First-principles data

## W3Ta (space group R-3m), on the lattice of W3Fe
r2SCAN results
density of states within about 0.4 eV of the Fermi level: 0.347 states/eV per atom
highest zone-centre vibration of the computed cell: 238.4 cm⁻¹

## ordered W0.75Mo0.25 (space group Cmcm)
r2SCAN results
electrons per atom (filled shells, W 5d): 4.9
band centre from the Fermi level (filled shells, W 5d): -3.17 eV
electrons per atom (filled shells, Mo 4d): 5.2
band centre from the Fermi level (filled shells, Mo 4d): -3.11 eV

## Sr2Pd2Pb (space group C2/c)
r2SCAN results
states at the Fermi level per eV per atom of its element (Sr 4d): 0.49
states at the Fermi level per eV per atom of its element (Pd 4d): 0.33
states at the Fermi level per eV per atom of its element (Pb 6s): 0.033
states at the Fermi level per eV per atom of its element (Pb 6p): 0.97

## BaSn2 (space group Fd-3m)
r2SCAN results
interband ε2 (0.5 eV): 148
interband ε2 (0.75 eV): 43
interband ε2 (1 eV): 24
interband ε2 (1.25 eV): 12
interband ε2 (1.5 eV): 11
interband ε2 (2 eV): 10

## LiVRhGa (space group F-43m)
r2SCAN shifted to the HSE06 gap results
refractive index at long wavelengths: 5.43
electronic permittivity: 29.5
refractive index at 589 nm: 4.54
onset of direct absorption at 1 per μm: 1.05 eV
computed onset above band gap: 0.03 eV
onset of direct absorption at 10 per μm: 1.27 eV

## W2MoSe4Te2 (space group P3m1)
TASK results
electron effective mass: 0.44 m_e

## Pr3Si2O8Cl (space group C2/c)
r2SCAN results
vibrational free energy (50 K): 73 meV/atom
vibrational free energy (100 K): 71 meV/atom
vibrational free energy (200 K): 61 meV/atom
vibrational free energy (298 K): 43 meV/atom
vibrational free energy (600 K): -45 meV/atom
vibrational free energy (1000 K): -216 meV/atom

## ScHf2Zn9 (space group R-3m)
r2SCAN results
magnetisation: 0.11 T
spin polarisation at Fermi level: -10 %

## La2PdAu (space group P21/m)
r2SCAN results
mean Bader charge (La): 1.43 e
mean Bader charge (Pd): -1.39 e
mean Bader charge (Au): -1.48 e

## Li3TaO4 (space group P2/c)
r2SCAN results
rms displacement along one axis at 298 K (Li): 0.121 Å
rms displacement along one axis at 298 K (Ta): 0.063 Å
rms displacement along one axis at 298 K (O): 0.078 Å

## Na3Ba2YbBiSb2 (space group Amm2)
r2SCAN+rVV10 results
band centre from the valence band top (filled shells, Sb 5p): -2.16 eV

## Ti2S3 (space group Cc)
r2SCAN results
elastic constant (C11): 160 GPa
elastic constant (C12): 35.1 GPa
elastic constant (C13): 47.8 GPa
elastic constant (C22): 161 GPa
elastic constant (C23): 47.6 GPa
elastic constant (C33): 148 GPa

## CoIr3 (space group Imm2)
r2SCAN results
unscreened plasma energy of free electrons: 6.14 eV
least unscreened plasma energy over polarisations: 5.49 eV
plasmonic quality −ε1/ε2 at 633 nm: 0.18
sunlight absorbed by an opaque piece: 30 %
daylight through a 10 nm film: 10 %
width of hyperbolic range: 0.00 eV

## NpI3, two-dimensional (2D) nanosheet
HSE06 results
computed band gap: 2.21 eV

## KAsF6 (space group R-3)
r2SCAN results
highest polar longitudinal frequency: 734 cm-1

## NaScSeTe (space group R3m)
vdW-DF-C09 results
elastic Debye temperature: 277.4 K

## NaAlS2 (space group P-4m2)
r2SCAN results
remark: doubtful
hole mass (harmonic mean over directions): 1.380 m_e

## Rb3LaSm2S6 (space group C2/m)
r2SCAN+rVV10 results
electron mass (along b): 0.55 m_e
electron mass (at 4° from a): 0.56 m_e
electron mass (at 4° from the normal to the ab plane): 0.69 m_e

## Lu6IrO12 (space group R-3)
r2SCAN results
rms displacement along one axis at 298 K (Lu): 0.066 Å
rms displacement along one axis at 298 K (Ir): 0.052 Å
rms displacement along one axis at 298 K (O): 0.078 Å

## 2H-NbS2, strained +6.75% in shear between [1-100] and [0001]
GFN1-xTB (tight binding) results
lowest optical phonon at the zone centre (negative if imaginary): 34.60 cm⁻¹

## Mg2IrSn2 (space group C2/m)
r2SCAN results
volume: 21.6 Å³/atom

## Ca3Te2Se (space group Immm)
r2SCAN+SOC results
undoped conductivity over relaxation time (900 K): 0.00014 ×10¹⁸ per Ω m s

## Mg2HgCdSe4 (space group I-42m)
r2SCAN+rVV10 results
electron effective mass: 0.16 m_e

## CsMgPdF6 (space group Imma)
r2SCAN results
electrons per atom (filled shells, Cs 5p): 6.0
band centre from the valence band top (filled shells, Cs 5p): -6.81 eV
electrons per atom (filled shells, Pd 4d): 7.9
band centre from the valence band top (filled shells, Pd 4d): -3.19 eV
electrons per atom (filled shells, F 2p): 5.7
band centre from the valence band top (filled shells, F 2p): -3.99 eV